First-principles data

* NaCl-type lutetium monobismuthide: DFT (PBEsol) phonon-limited resistivity at 300 K along the best direction 20.25 μΩ cm, ratio of the highest to the lowest resistivity by direction 1.00, phonon-limited resistivity at 77 K by Ziman's formula 4.05 μΩ cm, rise of the phonon-limited resistivity with temperature at 300 K 0.35 % per K, Drude lifetime of the electrons at 300 K 30.7 fs, plasma energy in PBEsol 2.81 eV